Simulation summary

Task: estimate the SevenNet-l3i5 (machine-learned potential) result for pyrite-type GeN2.
Answer: unit-cell volume 107.5 Å³ and number of atoms in the cell 12

Q: What does r²SCAN+rVV10 give for C13H12ClN3O3S in P-1?
A: The unit-cell volume is 661.3 Å³ and the number of atoms in the cell is 66.

Task: estimate the PBEsol result for Zn3Se2Te in C222.
Answer: unit-cell volume 579.1 Å³ and number of formula units Z 4

Task: estimate the r²SCAN+rVV10 result for Au2Pb5O8 in I4/mmm.
Answer: unit-cell volume (30 atoms) 468.0 Å³ and volume per atom 15.60 Å³

Q: What does r2SCAN give for RuZrSi in P-62m?
A: The unit-cell volume (Z = 3) is 142.8 Å³.

Q: What does r2SCAN give for Cu2MgBaSi2 in P-3m1?
A: The unit-cell volume is 117.2 Å³ and the number of atoms in the cell is 6.

Q: What does PET-OMat-S (machine-learned potential) give for Sn3Pb2Cd3S8 in Pmm2?
A: The unit-cell volume (16 atoms) is 392.8 Å³.

Q: What does PBEsol give for hexagonal WSi2 in P6_222?
A: The unit-cell volume (9 atoms) is 120.2 Å³ and the volume per atom is 13.35 Å³.

Q: What does LAK give for Ti2Al2BaO8 in P-3?
A: The unit-cell volume (Z = 1) is 216.2 Å³.

Q: What does PBEsol give for ordered K0.25Na0.75H in Pm-3m?
A: The unit-cell volume (8 atoms) is 129.3 Å³.

Task: estimate the PBE+U result for V3NbO8 in Cm.
Answer: unit-cell volume 306.7 Å³ and number of atoms in the cell 24

Q: What does HSE06 give for AlIn3Sb4 in Amm2?
A: The unit-cell volume is 536.5 Å³, the number of formula units Z is 2 and the volume per atom is 33.53 Å³.

Task: estimate the r2SCAN result for GaLu3O6 in P2_1/c.
Answer: unit-cell volume 237.4 Å³ and number of atoms in the cell 20

Q: What does optB88-vdW give for Ni3Sn2In2 in C2/m?
A: The unit-cell volume is 259.9 Å³ and the number of formula units Z is 2.

Task: estimate the r²SCAN+U+rVV10 result for Ti2I2BrCl in Pmn2_1.
Answer: unit-cell volume 363.1 Å³, number of atoms in the cell 12 and volume per atom 30.26 Å³

Q: What does BLYP give for Cu2MgSr in R-3m?
A: The unit-cell volume (hexagonal axes) is 290.6 Å³ and the number of atoms in the cell is 12.

Task: estimate the PBE result for Nb7S12 in Pm.
Answer: unit-cell volume (19 atoms) 354.5 Å³

Q: What does r2SCAN give for Ta3C2N in R-3m?
A: The unit-cell volume (hexagonal axes) is 196.6 Å³, the number of atoms in the cell is 18 and the volume per atom is 10.92 Å³.

Q: What does PBEsol give for Sr4Bi2O in I4/mmm?
A: The unit-cell volume (14 atoms) is 429.4 Å³ and the volume per atom is 30.67 Å³.

Task: estimate the PBE result for SnHgPb4S6 in P-3m1.
Answer: unit-cell volume 309.2 Å³ and number of atoms in the cell 12

Task: estimate the PBEsol result for ordered Ge0.2Si0.8 in R3m.
Answer: unit-cell volume (hexagonal axes, 30 atoms) 615.1 Å³ and volume per atom 20.50 Å³

Q: What does LDA give for Ir2CoNi in I-4m2?
A: The unit-cell volume (Z = 2) is 95.85 Å³ and the volume per atom is 11.98 Å³.

Q: What does PET-OMat-S (machine-learned potential) give for ordered PdSe0.25S1.75 in R3?
A: The unit-cell volume (hexagonal axes) is 646.6 Å³ and the number of atoms in the cell is 36.

Task: estimate the MACE-MPA-0+D3(BJ) (machine-learned potential) result for Mo2SSe3 in Pmc2_1.
Answer: unit-cell volume 236.8 Å³, number of formula units Z 2 and volume per atom 19.73 Å³

Q: What does r2SCAN give for KCu2Se2O10H2 in C2/m?
A: The unit-cell volume is 515.8 Å³ and the number of atoms in the cell is 34.

Q: What does LDA give for Au2Y2SiGe in Cm?
A: The unit-cell volume (24 atoms) is 467.8 Å³ and the volume per atom is 19.49 Å³.

Task: estimate the PET-OMat-S (machine-learned potential) result for Zn6AgAu in R-3m.
Answer: unit-cell volume (hexagonal axes) 374.7 Å³ and number of atoms in the cell 24

Task: estimate the HISS+SOC result for Si6CSn5 in C2.
Answer: unit-cell volume 548.5 Å³ and number of atoms in the cell 24

Q: What does r2SCAN give for RhGaPdO6 in P4_2nm?
A: The unit-cell volume (Z = 2) is 186.1 Å³ and the volume per atom is 10.34 Å³.

Task: estimate the HSE06 result for eulytine (Bi4Si3O12).
Answer: unit-cell volume 1112 Å³ and number of formula units Z 4

Q: What does r2SCAN give for SnHgCO in R3m?
A: The unit-cell volume (hexagonal axes) is 199.9 Å³, the number of formula units Z is 3 and the volume per atom is 16.66 Å³.

Task: estimate the r2SCAN result for Ti2AgInO6 in I-42m.
Answer: unit-cell volume 221.9 Å³, number of formula units Z 2 and volume per atom 11.10 Å³